Calculated properties

formula & space group & system & theory & remark & result \\
\hline
Al$_3$V$_{12}$C$_8$ & P6$_3$/mcm & dilute solid solution of silver & r2SCAN & it replaces Al; with a chemical potential of -0.76 eV for the replaced atom & heat of solution from its element 0.65 eV \\
CaNi2P2 & I4/mmm & - & r²SCAN+rVV10 & - & shear modulus 84 GPa; Young's modulus 208 GPa \\
LiLa2RuO6 & P21/c & -2% uniaxial strain along [100] & PBEsol+DMFT & - & largest lasting moment of a d shell in the paramagnet 2.322 μB; largest instantaneous moment of a d shell 2.644 μB \\
ErSb$_2$O$_4$Cl & P4/mmm & - & r2SCAN & - & electron density of states mass 0.29 m_e; effective density of conduction states at 300 K 3.9e+18 per cm³; distance to the next conduction band 2.06 eV; hole mass 0.82 m_e; hole density of states mass 1.4 m_e; effective density of valence states at 300 K 4.4e+19 per cm³ \\
Rh$_4$ZrLa$_2$As$_3$ & P$\bar{4}$m2 & - & r2SCAN & - & colour CIELAB (L*) 73; colour CIELAB (a*) 3; colour CIELAB (b*) -1; colour CIELAB (C*) 3 \\
IrIn$_2$O$_6$ & Pnnm & - & r2SCAN & - & mean Bader basin volume (In) 12.1 Å³; mean Bader basin volume (Ir) 10.6 Å³; mean Bader basin volume (O) 14.1 Å³ \\
ordered Mg$_{0.5}$Cd$_{0.5}$Se & Pmn2$_1$ & - & r²SCAN+rVV10 shifted to the HSE06 gap & - & refractive index at 589 nm (along a) 2.59; refractive index at 589 nm (along b) 2.91; refractive index at 589 nm (along c) 2.63 \\
ZnCdHg$_2$S$_4$ & I$\bar{4}$2m & - & r2SCAN & - & bulk over shear modulus 3.36; longitudinal sound speed 3.81 km/s; transverse sound speed 1.76 km/s; mean sound speed 1.98 km/s; Debye temperature 205 K; minimum lattice thermal conductivity 0.49 W/(m K) \\
Be$_4$S$_3$O & P$\bar{4}$3m & - & PBEsol & - & lowest optical phonon at the zone centre (negative if imaginary) 238.6 cm⁻¹; mean electronic relative permittivity 5.266; long-wavelength refractive index (mean over directions) 2.295; birefringence (extraordinary less ordinary index) 0.000 \\
TiRuIrPt & Pmmm & - & r2SCAN & - & mean Bader basin volume (Ti) 8.6 Å³; mean Bader basin volume (Ru) 14.7 Å³; mean Bader basin volume (Ir) 17.0 Å³; mean Bader basin volume (Pt) 17.1 Å³ \\
orthorhombic Pd$_2$B (101) deposited on hexagonal GaN (11$\bar{2}$0) & - & - & r²SCAN+rVV10 with HSE06 band edges & this method failed a lab check: a barrier's change between two metals on one substrate & electron barrier 1.37 eV; hole barrier 1.83 eV \\
Sr3Al2Si4 & C2/m & - & r2SCAN & - & reflectance (450 nm) 48 %; reflectance (550 nm) 47 %; reflectance (633 nm) 47 %; reflectance (650 nm) 47 % \\
La$_8$Ge$_3$SbTe$_4$ & R$\bar{3}$m & - & r²SCAN+rVV10 & - & plasma frequency 2.33 eV; rms Fermi velocity 5.77 ×10⁵ m/s; resistivity times mean free path 52.4 ×10⁻¹⁶ Ω m²; lowest plasma frequency 2.30 eV; highest plasma frequency 2.35 eV; resistivity times mean free path along best axis 51.9 ×10⁻¹⁶ Ω m² \\
HoNiSn & Pnma & - & r2SCAN & - & interband ε2 (3 eV) 12; interband ε2 (5 eV) 9.0 \\
KSbF$_6$ & Ia$\bar{3}$ & Sb-121 Mossbauer data & r2SCAN & - & isomer shift against InSb (Sb) 10.11 mm/s; quadrupole coupling (Sb) 0.38 mm/s; field gradient Vzz (Sb) -0.87 ×10²¹ V/m²; field gradient's asymmetry (Sb) 0.00 \\
BiK$_3$P$_2$S$_8$ & P2$_1$2$_1$2$_1$ & - & r²SCAN+rVV10 & - & electron density of states mass 1.6 m_e; effective density of conduction states at 300 K 4.9e+19 per cm³; distance to the next conduction band 0.00 eV; hole mass 1.4 m_e; hole density of states mass 2.8 m_e; effective density of valence states at 300 K 1.2e+20 per cm³ \\